Simulation summary

crystal & symmetry & functional & electron DOS effective mass [m0] & N_C (300 K) [cm⁻³] & energy difference between the first and second conduction bands [eV] & m_h* [m0] & hole DOS effective mass [m0] & effective valence band density of states (300 K) [cm⁻³] \\
\hline
CuLaBaS3 & Cmcm & r²SCAN+rVV10 & 0.70 & 1.5e+19 & 0.49 & 1.6 & 1.8 & 6.1e+19 \\